At the HSE06 hybrid DFT level, Ir2Sn2SeS (Pc) (-1.2% biaxial strain in the (010) plane) shows a computed electronic band gap of 1.11 eV.

At the r2SCAN meta-GGA level, MnP-type CrP (Pnma) (no spin) shows a theoretical density of 5.76 g/cm^3, a crystal binding energy relative to isolated atoms of 3.87 eV atom⁻¹ and a DOS at EF of 0.654 per eV per atom. Measurements on CrP (Pnma) find a density of 5.49 g/cm³ (X-ray).

At the r2SCAN meta-GGA level, YWN3 (R3c) shows an ordinary refractive index of 3.433 and a nc of 2.988.

At the r2SCAN meta-GGA level, HfZrIn2 (P4/mmm) shows a CIELAB lightness of 74, a CIELAB a* (+ red, − green) of 1, a CIELAB b* of 2 and a chroma in the CIE L*a*b* colour space of 3.

According to r2SCAN meta-GGA, Mg5Pt4Ga (P4/mmm) has a bandwidth of hyperbolic dispersion of 0.00 eV and an interband ε2 averaged over 800–2500 nm of 43.

At the r2SCAN meta-GGA level, Zr5CAs3 (P63/mcm) shows an unscreened Drude plasma energy of 2.51 eV, an unscreened plasma energy (minimum over polarisation directions) of 2.01 eV, a lowest plasmon frequency of 19.20 eV, a fraction of incident sunlight absorbed by an opaque specimen of 44 %, a daylight transmission at 10 nm thickness of 24 % and a bandwidth of hyperbolic dispersion of 0.00 eV.

At the r2SCAN meta-GGA level, the (111) surface of HP2-SiS2 (P21/c) (ending in S over Si and 4 S) shows an occupied surface-state energy relative to the VBM of 0.34 eV and a mean of the two principal surface stresses (tension positive) of 0.0 N/m.

According to r2SCAN+rVV10 with HSE06 band edges, a Nb-for-Ge substitution (Nb_Ge) in α-germanium telluride (R3m) has an E(2+/+) - E_VBM of 0.02 eV, an E_CBM - E(2+/+) of 0.71 eV, an E(+/0) - E_VBM of 0.19 eV and an E_CBM - E(+/0) of 0.54 eV.

At the r2SCAN+rVV10 level, Fm-3m Cu(110) on R-3m Bi2Se3(0001) (remark: this method failed a lab check: work of separation) shows an interface separation energy of 1.14 J/m².

According to r2SCAN meta-GGA, Ag2Al2Se3S (C2) has an effective mass of electrons at an angle of 6° to the normal of the (100) plane of 0.19 mₑ, a me*[010] of 0.20 mₑ and an electron mass 6° off the c-axis of 0.20 mₑ.

At the r2SCAN+SOC level, iron(III) fluoride (FeF3) (Pm-3m) shows a μ_orb of Fe (spins ∥ [111]) of 0.009 μ_B and a μ_orb of Fe (spins ∥ [1 −1 0]) of 0.009 μ_B.

According to r2SCAN+U+rVV10, FeWO4Cl (P4/nmm) has a B0 of 46 GPa.